First-principles data

LaInS3 (lanthanum indium sulfide) [Pnma, #62], zirconium replacing lanthanum (Zr_La); r2SCAN with HSE06 band edges (remark: further charges may be stable); unpaired electron count at charge +2: 1; unpaired electron count at charge +1: 0.00; unpaired electron count at charge -1: 0.00
double perovskite Sr2MgUO6, strontium vacancy defect (Vac_Sr); r2SCAN with HSE06 band edges; unpaired electron count at charge +3: 1; unpaired electron count at charge +2: 0.00; unpaired electron count at charge +1: 1; unpaired electron count at charge -1: 1; unpaired electron count at charge -2: 0.00
laurionite-type barium hydroxide iodide, lanthanum replacing barium (La_Ba); r2SCAN+rVV10 with HSE06 band edges (remark: further charges may be stable); unpaired electron count at charge +1: 0.00; unpaired electron count at charge 0: 1
AlSnSbO6 [P-31c, #163], antimony-on-tin antisite defect (Sb_Sn); r2SCAN with HSE06 band edges (remark: further charges may be stable); unpaired electron count at charge +1: 0.00; unpaired electron count at charge 0: 1
Y2Mo4O15 (yttrium molybdenum oxide) [P21/c, #14], molybdenum-on-yttrium antisite defect (Mo_Y); r2SCAN with HSE06 band edges (remark: further charges may be stable); unpaired electron count at charge +3: 0.00; unpaired electron count at charge +2: 1; unpaired electron count at charge +1: 2; unpaired electron count at charge 0: 3; unpaired electron count at charge -1: 2
anatase (titania), nitrogen replacing oxygen (N_O); r2SCAN with HSE06 band edges (remark: further charges may be stable); unpaired electron count at charge +3: 2; unpaired electron count at charge -1: 0.00
YMoB4 (yttrium molybdenum boride) [Pbam, #55], yttrium vacancy defect (Vac_Y); r2SCAN with HSE06 band edges (remark: further charges may be stable); unpaired electron count at charge -2: 1; unpaired electron count at charge -3: 0.00
In2TeO6 (indium tellurate) [P321, #150], oxygen vacancy defect (Vac_O), at (x, y, z) = (0.13, 0.59, 0.27), Wyckoff 6g; r2SCAN with HSE06 band edges (remark: further charges may be stable); unpaired electron count at charge +2: 0.00; unpaired electron count at charge +1: 1; unpaired electron count at charge 0: 0.00
Cd2SnSiP4 [I-4, #82], arsenic replacing silicon (As_Si); r2SCAN with HSE06 band edges; unpaired electron count at charge +1: 0.00; unpaired electron count at charge 0: 1; unpaired electron count at charge -1: 0.00
orthorhombic lanthanum yttrium oxide, zirconium replacing yttrium (Zr_Y); r2SCAN with HSE06 band edges (remark: further charges may be stable); unpaired electron count at charge +1: 0.00; unpaired electron count at charge 0: 1; unpaired electron count at charge -2: 1
stannite Cu2HgSiTe4, copper-on-silicon antisite defect (Cu_Si); r2SCAN+rVV10 with HSE06 band edges (remark: further charges may be stable); unpaired electron count at charge -1: 2; unpaired electron count at charge -2: 1
Mg2Ti3O8 (magnesium titanium oxide) [P63mc, #186], interstitial oxygen (O_i); r2SCAN with HSE06 band edges (remark: further charges may be stable); unpaired electron count at charge +3: 1; unpaired electron count at charge +1: 1; unpaired electron count at charge 0: 0.00; unpaired electron count at charge -2: 0.00
K5AuP2 (potassium gold phosphide) [P63/mmc, #194], phosphorus vacancy defect (Vac_P); r2SCAN+rVV10 with HSE06 band edges; unpaired electron count at charge +1: 0.00; unpaired electron count at charge 0: 1
MgB2C2 [Cmce], Be on B's site, site 8f at 0 0.09 0.22; r2SCAN with HSE06 band edges (remark: further charges may be stable); unpaired electron count at charge 0: 1; unpaired electron count at charge -1: 0.00
Ca5Si2N6 [C2/m, #12], nitrogen vacancy defect (Vac_N), atomic position 4i: 0.36, 0, 0.07; r2SCAN with HSE06 band edges (remark: further charges may be stable); unpaired electron count at charge +3: 0.00; unpaired electron count at charge +2: 1; unpaired electron count at charge +1: 0.00; unpaired electron count at charge -1: 0.00
zinc-blende GaAs [F-43m], Bi on Ga's site; r2SCAN with HSE06 band edges (remark: further charges may be stable); unpaired electron count at charge +2: 0.00; unpaired electron count at charge +1: 1; unpaired electron count at charge 0: 0.00
AlVO4 [P-1], V vacancy, site 2i at 0.0 0.5 0.76; r2SCAN with HSE06 band edges (remark: further charges may be stable); unpaired electron count at charge +1: 0.00; unpaired electron count at charge 0: 1; unpaired electron count at charge -1: 2; unpaired electron count at charge -3: 0.00
BeSnAsP [I212121], Be vacancy; r2SCAN with HSE06 band edges; unpaired electron count at charge +2: 0.00; unpaired electron count at charge +1: 1; unpaired electron count at charge 0: 0.00; unpaired electron count at charge -2: 0.00
BaAsSe3 [P21/c], P on Se's site, site 4e at 0.36 0.5 0.27; r2SCAN+rVV10 with HSE06 band edges; unpaired electron count at charge +1: 0.00; unpaired electron count at charge 0: 1; unpaired electron count at charge -1: 0.00
zircon-type ZrSiO4, interstitial zirconium (Zr_i); r2SCAN with HSE06 band edges; unpaired electron count at charge +4: 0.00; unpaired electron count at charge +3: 1; unpaired electron count at charge +2: 0.00; unpaired electron count at charge +1: 1; unpaired electron count at charge 0: 0.00; unpaired electron count at charge -1: 1
BaZnO2 (barium zincate) [P3121, #152], fluorine replacing oxygen (F_O); r2SCAN with HSE06 band edges (remark: further charges may be stable); unpaired electron count at charge +1: 0.00; unpaired electron count at charge 0: 1
Mg2SnGeP4 [I-4, #82], lithium replacing magnesium (Li_Mg), 2c lattice site at (0, 0.5, 0.25) in reduced coordinates; r2SCAN with HSE06 band edges; unpaired electron count at charge 0: 1; unpaired electron count at charge -1: 0.00
Ag2InAlO4 [P-3m1], In on Ag's site; r2SCAN with HSE06 band edges (remark: further charges may be stable); unpaired electron count at charge +2: 0.00; unpaired electron count at charge +1: 1; unpaired electron count at charge 0: 0.00
HgCdO2 (mercury cadmium oxide) [R-3m, #166], mercury-on-cadmium antisite defect (Hg_Cd); r2SCAN with HSE06 band edges; unpaired electron count at charge +1: 1; unpaired electron count at charge 0: 0.00
δ-germanium(IV) sulfide, gallium replacing germanium (Ga_Ge); r2SCAN+rVV10 with HSE06 band edges (remark: further charges may be stable); unpaired electron count at charge 0: 1; unpaired electron count at charge -1: 0.00
BaSr3F8 (barium strontium fluoride) [Pm-3m, #221], interstitial fluorine (F_i); r2SCAN with HSE06 band edges; unpaired electron count at charge 0: 1; unpaired electron count at charge -1: 0.00
Al2GeO4F2 [Pnma], S on F's site; r2SCAN with HSE06 band edges (remark: further charges may be stable); unpaired electron count at charge +3: 0.00; unpaired electron count at charge +2: 1; unpaired electron count at charge +1: 0.00; unpaired electron count at charge 0: 1; unpaired electron count at charge -1: 0.00
AgAl3As2Te2 [P-4m2], Te on Al's site, site 2f at 0.5 0.5 0.28; r2SCAN+rVV10 with HSE06 band edges; unpaired electron count at charge +1: 0.00; unpaired electron count at charge 0: 1; unpaired electron count at charge -1: 0.00; unpaired electron count at charge -2: 1
Cd2(SO4)(OH)2 [C2/c, #15], indium replacing cadmium (In_Cd); r2SCAN with HSE06 band edges (remark: further charges may be stable); unpaired electron count at charge +1: 0.00; unpaired electron count at charge 0: 1
TiSiO4 (titanium orthosilicate) [F-43m, #216], aluminum replacing titanium (Al_Ti); r2SCAN with HSE06 band edges (remark: further charges may be stable); unpaired electron count at charge 0: 1; unpaired electron count at charge -1: 0.00
CdZnTe2 (cadmium zinc telluride) [Cm, #8], cadmium vacancy defect (Vac_Cd), 2a position with (x, y, z) = (0.24, 0, 0.91); r2SCAN+rVV10 with HSE06 band edges (remark: further charges may be stable); unpaired electron count at charge 0: 0.00; unpaired electron count at charge -1: 1; unpaired electron count at charge -2: 0.00
Ba3InSe4Br [I4/mcm], N on Se's site; r2SCAN+rVV10 with HSE06 band edges; unpaired electron count at charge +3: 0.00; unpaired electron count at charge +2: 1; unpaired electron count at charge +1: 0.00; unpaired electron count at charge 0: 1; unpaired electron count at charge -1: 0.00